rhombohedral barium zinc tungstate (R$\bar{3}$m) / r²SCAN / total magnetic moment per formula unit: 0.00 μB
tetragonal Y$_2$NbRuSi$_2$ (P$\bar{4}$m2) / r²SCAN / total magnetic moment: 0.00 μB/formula unit
rhombohedral ytterbium oxide (R$\bar{3}$c) / r²SCAN / magnetic moment: 2.0 μB per formula unit
RbVBr3 (P63/mmc) / r²SCAN (remark: not the ground state) / magnetic moment: 3.0 μB/formula unit
Dy2NiRuO6 (P21/c) / r²SCAN (remark: 4f moments left out) / total spin moment per formula unit: 0.00 μB
YSbSe3 (P21/m) / HSE06+D3 / magnetic moment: 0.00 μB/formula unit
BeBrF (Pbcm) / rev-vdW-DF2 / magnetic moment: 0.00 μB/formula unit
orthorhombic SrFeOTe (Cmcm) / PBE+U (remark: another spin order may be lower) / magnetic moment per formula unit: 3.98 μB
rhombohedral MgPb$_2$Fe$_2$S$_5$ (R3m) / OFR2 (remark: another spin order may be lower) / magnetic moment per formula unit: 7.94 μB
tetragonal strontium selenogallate (I422) / r²SCAN+rVV10 / net magnetic moment: 0.00 μB per formula unit
half-Heusler titanium nickel tin / r²SCAN / magnetic moment: 0.00 μB per formula unit
hexagonal Zr$_{10}$Ga$_3$Bi$_3$ (P$\bar{6}$2m) / r²SCAN / magnetic moment per formula unit: 0.00 μB